Simulation summary

With r2SCAN meta-GGA, we obtain for Li4O4Zr in Cmcm a percentage of the positive CTE contribution offset by negative-Grüneisen modes at 300 K (r2SCAN) of 5 %, a r2SCAN full-QHA average linear CTE at 300 K of 16.6 ppm/°C and a Young's modulus × (r2SCAN average linear CTE at 300 K)² of 25.2 J/(m³ K²). Calculations on Ge2N3Na in Cmc2_1 with r2SCAN meta-GGA yield a percentage of the positive CTE contribution offset by negative-Grüneisen modes at 300 K (r2SCAN) of 1 %, a r2SCAN full-QHA average linear CTE at 300 K of 5.6 ppm/°C and a r2SCAN-calculated strength of the thermoelastic relaxation at 300 K of 5.05 parts per thousand. With r2SCAN meta-GGA, we obtain for B2Mg2Rh5V in P4/mbm a percentage of the positive CTE contribution offset by negative-Grüneisen modes at 300 K (r2SCAN) of 0.00 %, a r2SCAN full-QHA average linear CTE at 300 K of 9.4 ppm/°C and a thermal mismatch stress per kelvin on silicon (r2SCAN thermal expansion) of 2.27 MPa/K. Calculations on V8Ni in I4/mmm with r2SCAN meta-GGA yield a percentage of the positive CTE contribution offset by negative-Grüneisen modes at 300 K (r2SCAN) of 0.00 %, a r2SCAN full-QHA average linear CTE at 300 K of 8.1 ppm/°C and an absolute deviation of the average CLTE at 300 K from 21 × 10⁻⁶/K, calculated with r²SCAN of 13.1 ppm/°C.